Simulation summary

1. Pd4La2Ge3Sb [P-4m2]: r2SCAN reflectance (450 nm) 38 %, reflectance (550 nm) 50 %, reflectance (633 nm) 49 %, reflectance (650 nm) 51 %
2. AlPt6Pd [P4/mmm]: r2SCAN reflectance (450 nm) 63 %, reflectance (550 nm) 69 %, reflectance (633 nm) 69 %, reflectance (650 nm) 70 %
3. Sn2AgMgCa [I-4m2]: r2SCAN reflectance (450 nm) 43 %, reflectance (550 nm) 49 %, reflectance (633 nm) 46 %, reflectance (650 nm) 45 %
4. Ti3RhS6 [R-3]: r2SCAN reflectance (450 nm) 34 %, reflectance (550 nm) 34 %, reflectance (633 nm) 44 %, reflectance (650 nm) 44 %
5. AuPdCa2 [P2_1/m]: r2SCAN reflectance (450 nm) 47 %, reflectance (550 nm) 56 %, reflectance (633 nm) 58 %, reflectance (650 nm) 57 %
6. Zn5Cu4Sc2 [Fmmm]: r2SCAN reflectance (450 nm) 48 %, reflectance (550 nm) 60 %, reflectance (633 nm) 65 %, reflectance (650 nm) 66 %
7. NiLa2PN [P2_1/m]: r2SCAN reflectance (450 nm) 36 %, reflectance (550 nm) 39 %, reflectance (633 nm) 39 %, reflectance (650 nm) 39 %
8. Au6CuCa2 [P-3m1]: r2SCAN reflectance (450 nm) 56 %, reflectance (550 nm) 64 %, reflectance (633 nm) 70 %, reflectance (650 nm) 71 %